Simulation summary

Sb2O3 in Pccn by PBEsol → unit-cell volume 323.6 Å³, number of atoms in the cell 20
Ag2 In4 Sc1 in P4/mmm by r²SCAN+rVV10 → conventional cell volume (7 atoms) 151.7 Å³
tugarinovite (molybdenum(IV) oxide) by r²SCAN → conventional cell volume (12 atoms) 131.4 Å³
O5 Pb2 Si1 in C2/c by r²SCAN → unit-cell volume (Z = 4) 447.7 Å³
Ni1 Y8 Zn2 in C2/m by r²SCAN → conventional cell volume (22 atoms) 585.0 Å³
Ag3Cu5 in Cmmm by EAM (force field) → unit cell volume (Z = 2) 228.6 Å³, volume per atom 14.29 Å³
Ba1 Ge3 Pd1 in I4mm by r²SCAN-L → cell volume (10 atoms) 221.9 Å³
Mn2 Si2 Th1 in I4/mmm by r²SCAN → conventional cell volume 176.5 Å³, number of formula units Z 2
Ru2RhNi2Ga5 in R-3m by PBEsol → unit cell volume (hexagonal axes, 30 atoms) 385.6 Å³
Ba1 Bi1 F1 S2 in P4/nmm by r²SCAN → cell volume 249.0 Å³, number of atoms in the cell 10, volume per atom 24.90 Å³
As2 Be4 Te3 Zn2 in I-4m2 by r²SCAN → volume of the conventional unit cell 447.9 Å³, number of atoms in the cell 22
RuPdGaAl in F-43m by OFR2 → unit cell volume 217.0 Å³, number of formula units Z 4
F2 Mg1 Zn1 in R-3m by PET-MAD-S 1.6 (machine-learned potential) → unit cell volume (hexagonal axes) 191.1 Å³, number of formula units Z 3
Co3 Ge1 Si2 Ti3 in P-6 by AM05 → unit cell volume 114.8 Å³, number of atoms in the cell 9
Cu1 Hf1 Ni4 in F-43m by PBEsol → unit-cell volume 289.6 Å³, number of atoms in the cell 24
Ge4 Pt2 Ta3 Zr1 in Cm by HSE06 → volume of the unit cell (Z = 2) 334.4 Å³